| crystal | symmetry | method | remark | result |
|---|---|---|---|---|
| CsCl | Pm-3m, No. 221 | PET-OMat-S (machine-learned potential) | - | unit-cell volume 74.54 Å³; number of atoms in the cell 2 |
| AgZn2AlS2O2 | Fmm2, No. 42 | GGA-PBEsol | - | volume of the unit cell (32 atoms) 500.1 Å³ |
| FeGaAl | Pmmm | r²SCAN | - | unit cell volume 46.35 Å³; number of atoms in the cell 3; volume per atom 15.45 Å³ |
| CaMg7Zn16As16 | C2/m, No. 12 | B3LYP | - | unit cell volume 1630 Å³; number of atoms in the cell 80 |
| Ta2CrMnCo2 | C2/m, No. 12 | r²SCAN | doubtful: the cells may be in different spin or electronic states, so their differences needn't come from the stated change | conventional cell volume (12 atoms) 158.6 Å³ |
| CdGeO3 ilmenite | R-3 | HSE06+D3 | - | cell volume (hexagonal axes) 331.8 Å³; number of formula units Z 6 |
| PdSnS | Pca2_1, No. 29 | PET-MAD-S 1.6 (machine-learned potential) | - | conventional cell volume 235.6 Å³; number of formula units Z 4; volume per atom 19.63 Å³ |
| CaMnO3 | I4/mcm, No. 140 | GGA-PBE | - | unit cell volume 210.7 Å³; number of formula units Z 4 |
| Se5S | P2/c, No. 13 | r2SCAN+rVV10 | - | conventional cell volume 330.5 Å³; number of atoms in the cell 12 |
| Pb3SnS3I2 | P3m1, No. 156 | r2SCAN+rVV10 | - | unit cell volume (9 atoms) 273.6 Å³ |
| W | - | GGA-PBE | - | conventional cell volume (2 atoms) 32.24 Å³ |
| CaCu5-type LaNi5 | - | r²SCAN | - | volume of the unit cell (Z = 1) 83.94 Å³ |
| CrV4CN4 | Amm2 | r²SCAN | - | conventional cell volume 168.8 Å³; number of formula units Z 2 |
| HfSn3O8 | P-4m2, No. 115 | GGA-PBEsol | - | cell volume V 166.0 Å³; number of formula units Z 1 |
| BiMn2O2(PO4) | Pnma, No. 62 | r2SCAN+U | - | cell volume 528.4 Å³; number of formula units Z 4 |
| Rh4CoSi2 | R-3m, No. 166 | MACE-MPA-0 (machine-learned potential) | - | conventional cell volume (hexagonal axes) 286.7 Å³; number of formula units Z 3 |
| Hf3Zr2N5 | Immm | GGA-PBEsol | - | conventional cell volume 230.4 Å³; number of formula units Z 2 |
| Si3GeSn2 | P3m1 | GGA-PBEsol | - | conventional cell volume 298.0 Å³; number of formula units Z 2 |
| Ga5P3Se2S | Pmm2, No. 25 | HSE | - | volume of the conventional unit cell (Z = 1) 244.0 Å³; volume per atom 22.18 Å³ |
| NaOsAlH6 | P312, No. 149 | r2SCAN+rVV10 | - | volume of the unit cell 88.02 Å³; number of atoms in the cell 9; volume per atom 9.780 Å³ |
| VNbMo2O10 | P4mm, No. 99 | PET-OMat-S (machine-learned potential) | doubtful: it relaxed to a cell whose proportions differ from the given one's by over 8% | conventional cell volume (14 atoms) 202.9 Å³ |
| OsRuSb4 | P2/m, No. 10 | DFT-LDA | - | unit-cell volume 127.3 Å³; number of formula units Z 1; volume per atom 21.21 Å³ |
| VRuPt | Imm2, No. 44 | r²SCAN | - | unit-cell volume (Z = 2) 83.94 Å³ |
| Ga5NPAs3 | Imm2, No. 44 | r²SCAN | - | conventional cell volume (20 atoms) 391.7 Å³ |
| Ti4CO | R-3m, No. 166 | r²SCAN | - | unit-cell volume (hexagonal axes, Z = 3) 230.2 Å³ |
| Bi4Sb4Se3S3Te6 | Pm | PBE+D3(BJ) | - | volume of the conventional unit cell 580.8 Å³; number of formula units Z 1 |
| Rb2K4Ni2O5 | P4_2/mnm, No. 136 | PBE+U | - | conventional cell volume (26 atoms) 539.0 Å³ |
| CdSiN2 | I-42d, No. 122 | PBEsol+D3(BJ) | - | unit cell volume 184.5 Å³; number of formula units Z 4 |
| Sc5Mg2Ag2Zn | P4/mbm | r²SCAN | - | unit cell volume (Z = 2) 442.4 Å³; volume per atom 22.12 Å³ |
| ordered Cd0.5Hg0.5S | P-6m2, No. 187 | rev-vdW-DF2 | - | volume of the unit cell (8 atoms) 226.7 Å³ |
| ordered Ge2.5Si1.5C | R3m, No. 160 | MACE-MPA-0 (machine-learned potential) | - | cell volume (hexagonal axes, 30 atoms) 530.9 Å³ |
| PbTi3O8 | Cmmm | MACE-MPA-0 (machine-learned potential) | - | volume of the unit cell 279.2 Å³; number of formula units Z 2 |